First-principles data

Li3Zn2SbO6 in C2/m
functional: r2SCAN+rVV10
volume of the conventional unit cell: 227.8 Å³
number of atoms in the cell: 24

Sc2IrPdIn4 in Amm2
functional: DFT-r2SCAN
volume of the conventional unit cell (Z = 2): 327.7 Å³

Cs3Re2OF10 in I4/mmm
functional: DFT-r2SCAN
volume of the conventional unit cell: 663.4 Å³
number of atoms in the cell: 32

CsInSeTe in Pmm2
functional: PET-MAD-S 1.6 (machine-learned potential)
volume of the conventional unit cell: 172.2 Å³
number of formula units Z: 1
volume per atom: 43.05 Å³

CsScSeTe in Fmmm
functional: DFT-PBE
volume of the conventional unit cell (Z = 8): 1243 Å³

Li3MoO3F3 in R3
functional: optB88-vdW
volume of the conventional unit cell (hexagonal axes, Z = 3): 316.5 Å³
volume per atom: 10.55 Å³

NiPb2 in I4/mcm
functional: DFT-r2SCAN
volume of the conventional unit cell (12 atoms): 258.8 Å³

La2TiGaO6 in P4/mmm
functional: MACE-MPA-0 (machine-learned potential)
volume of the conventional unit cell (10 atoms): 121.6 Å³
volume per atom: 12.16 Å³